Simulation summary

According to PBEsol, Al₃P₂Sb (space group I-4m2, no. 119) ((001) in-plane biaxial strain of -0.8%) has a lowest Γ-point phonon frequency excluding acoustic modes (imaginary reported as negative) of 75.77 cm⁻¹, a Tr(κL)/3 at 300 K of 24.49 W/(m K), a κL perpendicular to c at 300 K of 29.94 W/(m K) and a directionally averaged lattice thermal conductivity at 300 K without isotope scattering of 24.76 W/(m K).

According to r2SCAN, BaCdOS (space group Pnma, no. 62) has an enthalpy of formation of -1.87 eV per atom.

According to r2SCAN, TaNiBe (space group Imma, no. 74) has a magnetic moment of 0.28 μ_B/atom.

According to PET-OMAD-S (machine-learned potential), ScInN₂ (space group P-4m2, no. 115) (biaxially strained by +2% in the (001) plane, cell otherwise fixed) has an E_strain of 10.46 meV/atom and an average in-plane stress (σxx + σyy)/2 (tensile > 0) of 5.441 GPa.

According to PBEsol, Ti₄V₂CN (space group P-3m1, no. 164) (remark: without LO-TO splitting) has a highest phonon wavenumber at q = 0 (without LO–TO splitting) of 645 cm⁻¹.

According to rev-vdW-DF2, PtSnBr₆ (space group R3, no. 146) has a magnetic moment of 0.00 μ_B/atom.

According to r2SCAN+U, NiMoO₄ (space group C2/m, no. 12) (remark: the magnetic order is undecided) has a magnetic moment of 0.33 μ_B/atom.

At the r2SCANh level, Mn₂TlAsTe (space group I4mm, no. 107) shows a maximum atomic magnetic moment μ_max of 4.22 μ_B, a Js of 0.00 T and a FM stabilisation energy against the most favourable competing order of -303 meV per magnetic atom.

According to r2SCAN, TaP (space group P6₃/mmc, no. 194) has an enthalpy of formation of -0.92 eV per atom.

According to linear response in PBEsol, L10 AgAu has an electron-phonon coupling constant λ of 0.14.

At the r2SCAN level, PdAs (space group P6₃/mmc, no. 194) shows a theoretical density of 8.64 g/cm³, a formation energy with respect to competing phases of 67 meV/atom, a cohesive energy Ec of 3.78 eV per atom and a density of states at the Fermi level of 0.43 per eV per atom.

At the r2SCAN level, TaNbMo₂ (space group Fm-3m, no. 225) (with the lattice vectors of TaWMo₂) shows a second-order elastic constant C44 of 71.92 GPa, an orientationally averaged unscreened plasma frequency of 8.364 eV, a (ρλ)_avg over directions of 6.585 10⁻¹⁶ Ω m², a polycrystalline Poisson's ratio ν (Hill average) of 0.343, a longitudinal wave speed cL in a polycrystal of 5.671 km s⁻¹ and an aggregate shear-wave velocity VS of 2.774 km s⁻¹.

At the r2SCAN level, Na₄PdF₂ (space group I4/mmm, no. 139) shows an enthalpy of formation of -1.63 eV per atom.

At the r2SCAN level, Li2LaIn (space group Fm-3m) shows a theoretical density of 4.91 g/cm³, a formation energy with respect to competing phases of -56 meV/atom, a cohesive energy Ec of 2.78 eV per atom and a density of states at the Fermi level of 0.22 per eV per atom.

According to r2SCAN, KVP₂S₇ (space group C2, no. 5) has a maximum atomic magnetic moment μ_max of 1.70 μ_B, a Js of 0.00 T and a FM stabilisation energy against the most favourable competing order of -3 meV per magnetic atom.

According to r2SCAN, KCu₂O₃ (space group Cmmm, no. 65) has a theoretical density of 4.07 g/cm³ and a cohesive energy Ec of 3.79 eV per atom.

According to PBE, Cu6Hg3As4S12 (space group R3) (+1% uniaxial strain along [0001]) has an E_strain of 0.450 meV/atom and a uniaxial tensile stress (negative in compression) of 0.752 GPa.

At the r2SCAN level, Ta₂Si (space group P-3m1, no. 164) shows a room-temperature resistivity of 22.1 micro-ohm cm. When Ta2Si (C16, I4/mcm) is measured, the resistivity is 124 μΩ cm.

At the r2SCAN level, BaPa2O6 (space group P63/mcm) shows a theoretical density of 6.78 g/cm³, a formation energy with respect to competing phases of 98 meV/atom and a cohesive energy Ec of 7.20 eV per atom.

According to r2SCAN, KNa(NO₂)₂ (space group Fddd, no. 70) has an enthalpy of formation of -0.96 eV per atom.

According to PBE, Rb₂Mn₃S₄ (space group Ibam, no. 72) has a magnetic moment of 0.00 μ_B/atom.

At the PBEsol level, KNa₂Sb (space group Fm-3m, no. 225) (under 1.5 GPa) shows a lattice constant a of 7.524 angstrom, a theoretical density of 3.225 g/cm³, a nearest-neighbor distance averaged over all atoms of 3.258 angstrom, a shortest K–neighbor distance in the first coordination shell of 3.258 angstrom, a d_max from K to its first coordination shell of 3.258 angstrom and a ΔV/V0 of -6.196 %. Measurements on KNa2Sb (Fm-3m) at ambient pressure find a = 7.727 Å (X-ray diffraction).

At the PBEsol level, Nb₄FeRu₃Sb₄ (space group P-43m, no. 215) shows a K0 of 185 GPa.

According to r2SCAN, LaPdGe₃ (space group I4mm, no. 107) has a room-temperature resistivity of 17.7 micro-ohm cm.